DFT results

crystal; space group; case; functional; remark; result
CoAl(110) on SrO-ended SrTiO3(001) (cubic perovskite structure); -; -; r2SCAN+rVV10; -; equilibrium interfacial distance d0 2.62 Å
orthorhombic Ca2Zn2Sn; Immm, no. 71; -; DFT-r2SCAN; -; "size of the Zn NMR quadrupolar coupling CQ 3.49 MHz; maximum zinc nuclear quadrupole resonance (NQR) frequency 0.998 MHz; EFG tensor eigenvalue Vzz for Sn -2.59 ×10²¹ V/m²; EFG asymmetry (Sn) 0.11"
trigonal LiAcFeH6; P3m1, no. 156; -1% uniaxial strain along [0001]; DFT-r2SCAN; -; electron band mass 0.96 m_0
Ge4S7Te; Pm; -; r2SCAN+D3(BJ); -; "density ρ 4.227 g/cm³; ⟨dNN⟩ 2.424 Å; a-axis length 6.029 Å; cell parameter along the b axis 3.423 Å; lattice parameter c 12.23 Å; conventional unit cell angle β 90.32 °"
2H-strontium nickelate; -; +1.6% biaxial strain in the (11-20) plane; r2SCAN+SOC; -; "strain energy 4.625 meV per atom; avg. in-plane stress (+ = tension) 3.803 GPa"
glauberite sodium calcium sulfate; -; -; DFT-r2SCAN; -; "bulk-to-shear modulus ratio 1.73; vl 5.57 km s⁻¹; vt 3.19 km s⁻¹; mean sound velocity vm 3.54 km s⁻¹; characteristic Debye temperature Θ 453 K; minimum lattice thermal conductivity κ_min 1.2 W/m-K"
monoclinic SrSnS2; P21/c, no. 14; conduction electrons; r2SCAN with spin–orbit coupling; -; "S at carrier concentration 1e+18 cm⁻³ and T = 600 K -568 μV K⁻¹; S at carrier concentration 1e+19 cm⁻³ and T = 600 K -372 μV K⁻¹; S at carrier concentration 1e+20 cm⁻³ and T = 600 K -190 μV K⁻¹; S at carrier concentration 1e+21 cm⁻³ and T = 600 K -63 μV K⁻¹"
tetragonal Sr2AgSn8; P4/mmm, no. 123; -; DFT-r2SCAN; -; "average net Bader charge per Sr atom 1.31 e; average net Bader charge per Ag atom -0.36 e; average net Bader charge per Sn atom -0.28 e"
cubic LiZrIrSn; F-43m, no. 216; -; DFT-r2SCAN; -; directionally averaged hole effective mass (harmonic mean) 0.638 m_0
rhombohedral MnSb2Se4; R-3m, no. 166; -; r2SCAN+rVV10; -; E_exf 19.15 meV/Å^2
CaSc2S4; Pnma; S vacancy, site 4c at 0.47 0.25 0.28; DD-RSH-CAM; further charges may be stable; "charge-state transition level (+2/+1) referenced to the VBM 2.57 eV; charge-state transition level (+2/+1) under the CBM 0.10 eV"
tetragonal CuMgNi2O4; I4/mcm, no. 140; -; r2SCAN+U; -; "G-modulus 98 GPa; Young's modulus 251 GPa"